First-principles data

r²SCAN run on NiIr3 in I4/mmm, no. 139 finished: magnetic moment per formula unit = 1.82 μB
GGA-PBEsol run on Co2PdPtMn8 in C2/m, no. 12 (remark: doubtful) finished: magnetic moment per formula unit = 0.26 μB
GGA-PBE run on C14 YOs2 finished: magnetic moment per formula unit = 0.00 μB
r²SCAN run on LiNi3O4 in Immm, no. 71 (remark: the magnetic order is undecided) finished: magnetic moment per formula unit = 0.03 μB
HSE06 run on Ruddlesden-Popper Ba2ZrO4 finished: magnetic moment per formula unit = 0.00 μB
r2SCAN+U run on Sr4CuRh2O9 in C2 finished: magnetic moment per formula unit = 3.00 μB
r2SCAN+rVV10 run on hexagonal FeGe in P6/mmm, no. 191 (remark: other calculations of this phase find no net moment) finished: magnetic moment per formula unit = 2.25 μB
r²SCAN run on LiTiPdIn in F-43m, no. 216 finished: magnetic moment per formula unit = 0.00 μB
r²SCAN run on Sc6Ir2B in P4/mmm finished: magnetic moment per formula unit = 0.00 μB
r²SCAN run on W3TeS5 in R3m finished: magnetic moment per formula unit = 0.00 μB
optB86b-vdW run on YOBr in P4/nmm, no. 129 finished: magnetic moment per formula unit = 0.00 μB
r²SCAN run on Cs2RbCoF6 in P-1, no. 2 (remark: another spin order may be lower) finished: magnetic moment per formula unit = 4.0 μB
r2SCAN+rVV10 run on KAg3TeSe in P-1, no. 2 finished: magnetic moment per formula unit = 0.00 μB
r2SCAN+rVV10 run on ThIrCu in P-6m2, no. 187 finished: magnetic moment per formula unit = 0.00 μB
r²SCAN run on CdSnN2 in Pmc2_1, no. 26 finished: magnetic moment per formula unit = 0.00 μB
r²SCAN run on Co2N in Pnnm, no. 58 finished: magnetic moment per formula unit = 0.00 μB